Computed values

At the PET-OMat-S (machine-learned potential) level, Ba1 Ge1 Pd2 (P6₃/mmc) shows an elastic tensor component C44 of 9.26 GPa, a Poisson's ratio (Voigt–Reuss–Hill average) of 0.367, a longitudinal sound velocity vl (polycrystalline) of 3.251 km/s, a polycrystalline shear wave velocity of 1.489 km/s and a Debye temperature from elastic wave velocities of 172.7 K.
At the DFT (PBEsol) level, Mg1 Sn4 Te5 (I4/m) shows an elastic tensor component C44 of 15.21 GPa, a Poisson's ratio (Voigt–Reuss–Hill average) of 0.262, a longitudinal sound velocity vl (polycrystalline) of 3.636 km/s, a polycrystalline shear wave velocity of 2.066 km/s and a Debye temperature from elastic wave velocities of 219.6 K.
According to optPBE-vdW, Al2 As1 Bi3 Ga2 (P3m1) has an elastic tensor component C44 of 17.85 GPa, a Poisson's ratio (Voigt–Reuss–Hill average) of 0.271, a longitudinal sound velocity vl (polycrystalline) of 3.371 km/s, a polycrystalline shear wave velocity of 1.889 km/s and a Debye temperature from elastic wave velocities of 198.8 K.
According to MACE-MPA-0 (machine-learned potential), Pd8 Ti1 (I4/mmm) has an elastic tensor component C44 of 87.62 GPa, a Poisson's ratio (Voigt–Reuss–Hill average) of 0.341, a longitudinal sound velocity vl (polycrystalline) of 4.716 km/s, a polycrystalline shear wave velocity of 2.316 km/s and a Debye temperature from elastic wave velocities of 311.7 K.
At the Stillinger-Weber (force field) level, Hg3 S5 Se1 Zn3 (P3m1) shows an elastic tensor component C44 of 24.33 GPa, a Poisson's ratio (Voigt–Reuss–Hill average) of 0.344, a longitudinal sound velocity vl (polycrystalline) of 4.348 km/s, a polycrystalline shear wave velocity of 2.118 km/s and a Debye temperature from elastic wave velocities of 249.6 K.
According to PET-OMAD-S (machine-learned potential), La1 O2 Rb1 (R3̄m) has an elastic tensor component C44 of 36.94 GPa, a Poisson's ratio (Voigt–Reuss–Hill average) of 0.224, a longitudinal sound velocity vl (polycrystalline) of 5.518 km/s, a polycrystalline shear wave velocity of 3.292 km/s and a Debye temperature from elastic wave velocities of 405.1 K.
At the PBEsol+SOC level, Au1 Hf1 Mg1 Zn1 (F4̄3m) shows an elastic tensor component C44 of 71.98 GPa, a Poisson's ratio (Voigt–Reuss–Hill average) of 0.324, a longitudinal sound velocity vl (polycrystalline) of 4.031 km/s, a polycrystalline shear wave velocity of 2.058 km/s and a Debye temperature from elastic wave velocities of 264.9 K.
At the MACE-MPA-0 (machine-learned potential) level, ordered Hg₀.₅Zn₀.₅S₀.₅Se₀.₅ (P6₃mc) shows an elastic tensor component C44 of 15.55 GPa, a Poisson's ratio (Voigt–Reuss–Hill average) of 0.339, a longitudinal sound velocity vl (polycrystalline) of 3.532 km/s, a polycrystalline shear wave velocity of 1.743 km/s and a Debye temperature from elastic wave velocities of 198.4 K.